orthorhombic Co5Ni3Cu2 [Amm2, no. 38] by SevenNet-l3i5 (machine-learned potential) → volume 11 Å³/atom
cubic MgCuAu2 [Fm-3m, no. 225] by r2SCAN → unscreened plasma energy of free electrons 8.72 eV, plasmonic quality −ε1/ε2 at 633 nm 2.2, sunlight absorbed by an opaque piece 17 %, daylight through a 10 nm film 37 %, mean interband ε2 from 800 to 2500 nm 20
Ru4AgGa5 [P4/mmm] by r2SCAN → interband ε2 (3 eV) 11, interband ε2 (5 eV) 8.1
tetragonal RbCuBr3 [I4/mmm, no. 139] by r2SCAN+U+rVV10 → volume 28 Å³/atom
tetragonal MnFe2Rh3 [P4/mmm, no. 123] by r2SCAN → interband ε2 (0.5 eV) 7.2, interband ε2 (0.75 eV) 12, interband ε2 (1 eV) 24, interband ε2 (1.25 eV) 26, interband ε2 (1.5 eV) 27, interband ε2 (2 eV) 34
Fr3NbF8 [I-42m] by r2SCAN → energy above hull 0.0 meV/atom, density 6.21 g/cm³, formation energy with spin-orbit coupling -3.239 eV/atom
Ag2Ga2TeS3 [C2] by r2SCAN+SOC → undoped Seebeck coefficient with scattering by density of states (900 K) -692 μV/K
trigonal AcPaPt2Ge2 [P-3m1, no. 164] by r2SCAN → electrons per atom (filled shells, Ac 6d) 2.0, band centre from the Fermi level (filled shells, Ac 6d) -3.06 eV, electrons per atom (filled shells, Ac 5f) 0.4, band centre from the Fermi level (filled shells, Ac 5f) -2.93 eV, electrons per atom (filled shells, Pa 6d) 3.0, band centre from the Fermi level (filled shells, Pa 6d) -3.62 eV
hexagonal ordered Ba1.5Sr1.5SbN [P63/mmc, no. 194], N vacancy by HSE06 (remark: further charges may be stable) → transition level above valence band (+3/+2) 0.01 eV, transition level below conduction band (+3/+2) 1.34 eV, transition level above valence band (+2/+1) 1.00 eV, transition level below conduction band (+2/+1) 0.34 eV
monoclinic Cu2WO5 [C2/m, no. 12] by HSE06 → largest atomic moment 0.75 μB, magnetisation 0.00 T, lead of parallel spins over the best other order -4 meV per magnetic atom
PbPtTiO6 [P-31c] by r2SCAN → r2SCAN gap without the coupling 0.65 eV
Ca5RhAu4 [P4/mmm] by r2SCAN (remark: metallic, and in good metals electrons carry most of the heat) → bulk over shear modulus 2.39, longitudinal sound speed 3.39 km/s, transverse sound speed 1.76 km/s, mean sound speed 1.96 km/s, Debye temperature 207 K, minimum lattice thermal conductivity 0.48 W/(m K)
monoclinic Sc2Ir2Ga3Ge [Cm, no. 8] by r2SCAN → states at the Fermi level 0.48 per eV per atom
tetragonal SrPdGa3 [I4mm, no. 107] by r2SCAN → colour CIELAB (L*) 87, colour CIELAB (a*) -1, colour CIELAB (b*) 10, colour CIELAB (C*) 11
monoclinic MgSc2Hf3N6 [C2/m, no. 12] by r2SCAN → field gradient Vzz (Mg) 0.03 ×10²¹ V/m², field gradient Vzz (Sc) 0.10 ×10²¹ V/m², field gradient's asymmetry (Sc) 0.03, quadrupole coupling size (Sc) 0.556 MHz, highest NQR line (Sc) 0.119 MHz
γ-Ge3N4 by Hartree-Fock → lowest optical phonon at the zone centre (negative if imaginary) 170.0 cm⁻¹
hexagonal TiWC2 [P63/mmc, no. 194], (10-13) surface plane by r2SCAN → work function 3.9 eV
BeB2C2 [Pmmn] by r2SCAN → highest polar longitudinal frequency 1349 cm-1
tetragonal YBiO [I4/mmm, no. 139] by r2SCAN+rVV10 → calculated band gap 0.0 eV
tetragonal BaAuAlGe2 [I4mm, no. 107] by r2SCAN → absorption of a small sphere in water (400 to 700 nm) 19 μm²/μm³, absorption of a small sphere in water (700 to 1350 nm) 5.5 μm²/μm³
monoclinic Li3Mg2PdO6 [C2/m, no. 12] by r2SCAN → states at the Fermi level 0.33 per eV per atom
tetragonal Ba2Ca2BiSbSe [I4mm, no. 107] by r2SCAN+rVV10 → energy above hull 55 meV/atom, cohesive energy 3.91 eV/atom, density 4.88 g/cm³, formation energy with spin-orbit coupling -1.483 eV/atom
monoclinic RaTaF7 [P21/m, no. 11] by r2SCAN → energy above hull 12 meV/atom, cohesive energy 5.55 eV/atom, density 6.50 g/cm³, formation energy with spin-orbit coupling -3.815 eV/atom
rhombohedral CsNpTe2 [R-3m, no. 166] by r2SCAN+rVV10 → mean electron effective mass 0.44 m_e
monoclinic Li3ScU2Se6 [C2/m, no. 12] by r2SCAN → sizes of spin moments (with spin-orbit coupling, U) 2.45 μB, net spin moment (with spin-orbit coupling) 5.78 μB per formula unit
orthorhombic Ti4NiN2 [Cmcm, no. 63] by r2SCAN → field gradient Vzz (Ni) -4.71 ×10²¹ V/m², field gradient's asymmetry (Ni) 0.66, quadrupole coupling size (Ni) 18.5 MHz, highest NQR line (Ni) 9.88 MHz, field gradient Vzz (N) 0.12 ×10²¹ V/m², field gradient's asymmetry (N) 0.52
trigonal NaRhSe2 [P-3m1, no. 164] by r2SCAN → nearest neighbours (Rh–Se) 2.52 Å, nearest neighbours (Na–Se) 2.99 Å
monoclinic RbBiCuCl6 [C2, no. 5] by r2SCAN+rVV10 → sizes of spin moments (with spin-orbit coupling, Cu) 0.59 μB, net spin moment (with spin-orbit coupling) 1.00 μB per formula unit
ordered Hf0.5Zr0.5O2 [Pc, no. 7], pair made of O-site F and Zr-site Y, an ordered alloy by HSE06 → binding energy (positive if they attract) (F_O(+1) + Y_Zr(0) → F_O–Y_Zr(+1)) 0.28 eV, binding energy (positive if they attract) (F_O(+1) + Y_Zr(-1) → F_O–Y_Zr(0)) 0.40 eV, binding energy (positive if they attract) (F_O(-1) + Y_Zr(-1) → F_O–Y_Zr(-2)) 0.12 eV
MgAm2VO6 [C2/m] by r2SCAN+U → electron density of states mass 3.7 m_e, effective density of conduction states at 300 K 1.8e+20 per cm³, distance to the next conduction band of its spin 0.06 eV, distance to the conduction bottom of the other spin 1.50 eV, hole mass 5.0 m_e, hole density of states mass 5.2 m_e
amorphous Zr28.3La7.5O57.2N7.1 by r2SCAN+rVV10 (remark: a learned potential made the glass) → electronic dielectric constant 4.92, static dielectric constant 25.8
rhombohedral Nb2W3Mo2 [R-3m, no. 166] by r2SCAN (remark: 56% if the elements aren't told apart) → share of the equilibrium shape on its main form of face 28 %